[DFT (r2SCAN)] MoNb₄Sb₄ [I4/m, No. 87], (310)-oriented surface, top layer Sb (out of NbSb), then Nb, Sb, Nb (out of NbSb) and Mo: mean of the two principal surface stresses (tension positive) = 0.8 N/m